Calculated properties

barium lanthanum titanium oxide BaLa4Ti4O15 (P3c1) by r2SCAN meta-GGA -> Ti 3d orbital occupancy per atom 2.0, occupied Ti 3d band centre relative to the VBM -2.73 eV, O 2p orbital occupancy per atom 4.9, occupied O 2p band centre relative to the VBM -1.80 eV
LiIn3AlSnSb3 (Cm) by Meep, on r2SCAN with the gap of HSE06 -> wire-grid polarizer extinction ratio at 365 nm 52.5 dB, WGP transmittance at 365 nm 59 %
C2Cl4S2 (P21/c) by HSE06+D3(BJ) -> lowest zone-centre optic mode frequency (negative when imaginary) 18.23 cm⁻¹
potassium palladium indium oxide K3PdIn3O8 (R-3m) by r2SCAN meta-GGA -> formation energy from the elements -1.6 eV per atom
lanthanum indium selenide LaInSe2 (Pmn21) by GGA-PBEsol -> calculated minimum direct band gap 1.149 eV
intermetallic InZn4Al2 (C2/m) by DFT-LDA -> electronic density of states near the Fermi level (within about 0.2 eV) 0.330 states/eV per atom
intermetallic TiAl3 (I4/mmm), single silicon impurity atom by r2SCAN meta-GGA (remark: it replaces Al) -> E_sol at the solubility limit 0.01 eV, ΔV -3.5 Å³ per solute atom
Mg13Co (C2/m), (001) surface, ending in Mg over Mg and 2 Mg by r2SCAN meta-GGA -> WF 3.5 eV
Sb4Se3S3 (Pmc21), hole-type charge carriers by HSE06 + spin-orbit coupling -> peak relaxation-time-normalized power factor at room temperature 10 ×10¹⁰ W/(m K² s), peak relaxation-time-normalized power factor at 600 K 20 ×10¹⁰ W/(m K² s), peak relaxation-time-normalized power factor at 900 K 29 ×10¹⁰ W/(m K² s)
InAlS3 (Cmc21) by r2SCAN and r2SCAN+rVV10 (remark: signs depend on the cell's orientation) -> electronic term of the EO tensor element r33 -0.80 pm/V, electronic term of the EO tensor element r23 0.08 pm/V, electronic term of the EO tensor element r51 0.21 pm/V, electronic term of the EO tensor element r13 0.24 pm/V, electronic term of the EO tensor element r42 0.06 pm/V
scandium aluminum nitride Sc6Al2N (Fm-3m) by r2SCAN meta-GGA -> shortest Sc–N distance 2.18 Å, shortest Sc–Al distance 3.14 Å
calcium hafnium manganese oxide Ca3HfMn2O9 (P-3m1) by TASK -> m_h* (harmonic average over directions) 1.297 mₑ, maximum atom-resolved spin moment 2.939 Bohr magnetons
strontium molybdenum nitride Sr3Mo2N6 (Imm2) by r2SCAN meta-GGA -> elastic constant C44 57.5 GPa, elastic constant C55 68.8 GPa, elastic constant C66 25.2 GPa
zinc tungsten nitride ZnWN2 (P63mc), hole-type charge carriers by HSE06 + spin-orbit coupling -> (S²σ/τ)_max at T = 600 K subject to abs(S) ≥ 100 μV/K 8.0 ×10¹⁰ W/(m K² s)
magnesium zirconium nitride MgZrN2 (R-3m) by r2SCAN meta-GGA -> rigidity modulus 134 GPa, E-modulus 325 GPa
BaSb (P-6m2) by r2SCAN and r2SCAN+rVV10 -> largest electro-optic tensor element r_ij 1.03 pm/V, largest product of the cubed refractive index and the Pockels coefficient 17.1 pm/V, largest n³r divided by the dielectric constant along the field 1.74 pm/V
intermetallic TaPt2Ni (I4/mmm) by SevenNet-0 (machine-learned potential) -> formation energy from the elements -0.6 eV per atom
ZnCd3S4 (I-42m) by r2SCAN meta-GGA -> average volume per atom 24 Å3/atom
nickel aluminum phosphide Ni7AlP2 (I4/mmm) by r2SCAN meta-GGA -> ε_2^inter(0.5 eV) 44, ε_2^inter(0.75 eV) 37, ε_2^inter(1 eV) 48, ε_2^inter(1.25 eV) 43, ε_2^inter(1.5 eV) 33, ε_2^inter(2 eV) 19
YScCF2 (P3m1) by r2SCAN meta-GGA -> elastic constant C11 238 GPa, elastic constant C12 91.1 GPa, elastic constant C13 91.5 GPa, elastic constant C33 143 GPa, elastic constant C44 97.4 GPa, elastic constant C14 -15.7 GPa
USbBi (P4/nmm), As(Bi) defect, substitution level 1/8 by GGA-PBEsol -> electronic density of states near the Fermi level (within about 0.4 eV) 2.210 states/eV per atom, total magnetic moment per cell 0.002 Bohr magnetons, maximum atom-resolved spin moment 1.933 Bohr magnetons
palladium tin phosphide Pd5SnP (P4/mmm) by GGA-PBEsol -> average volume per atom 15 Å3/atom
magnesium indium oxide MgInO2 (R-3m) by r2SCAN meta-GGA -> ρ_calc 5.25 g/cm³, formation energy ΔE_cp relative to the most competing phases 216 meV atom⁻¹, cohesive energy 4.49 eV per atom
barium palladium nitride Ba6Pd2N (P21/c) by r2SCAN meta-GGA -> electric field gradient V_zz at N 0.82 ×10²¹ V/m², N-site field-gradient asymmetry parameter 0.91, magnitude of the N quadrupole coupling constant 0.404 MHz, highest N NQR frequency 0.395 MHz
ZnAl2Se3S (P1), T/K = 300 by r2SCAN meta-GGA -> cubic force at classical thermal amplitudes (% of harmonic) 17, four-phonon share of heat-carrying phonon scattering in per cent 7, 100 × κ_C/(κ_P + κ_C) 0.00
wolframite-type MgMoO4 (P2/c) by HSE06+D3 -> formation energy from the elements -2.3 eV per atom [observed: MgMoO4 (C2/m): formation enthalpy = -1401.2 kJ/mol (298 K)]
BeZn2Te3 (Cc) by GGA-PBEsol -> average high-frequency dielectric constant 8.516, long-wavelength index of refraction (isotropic average) 2.918
potassium sodium mercury arsenide K2Na2HgAs2 (R-3m), (11-20)-oriented surface, film 8.0 angstroms in thickness by MS0 (remark: doubtful: it includes the strain energy of another functional's geometry) -> E_surf 0.3 J m-2
cubic FeNi3(110)/monoclinic Cu2SiS3(010) by r2SCAN+rVV10 with HSE06 band edges (remark: this method failed a lab check: a barrier's change between two metals on one substrate) -> barrier height Φ_Bn 1.59 eV, barrier height Φ_Bp 0.92 eV
Ni7As2Te (I4/mmm) by GGA-PBEsol -> lowest zone-centre optic mode frequency (negative when imaginary) 86.74 cm⁻¹
intermetallic Sr2RhAu (Amm2) by r2SCAN meta-GGA -> σ_abs/V for a small spherical nanoparticle in water at λ = 400–700 nm 21 μm²/μm³, σ_abs/V for a small spherical nanoparticle in water at λ = 700–1350 nm 6.2 μm²/μm³
RbPbIn2Br5 (Cmc21) by r2SCAN+rVV10 -> occupied In 5s band centre relative to the VBM -2.57 eV, In 5p orbital occupancy per atom 0.8, Br 4p orbital occupancy per atom 5.4, occupied Br 4p band centre relative to the VBM -2.50 eV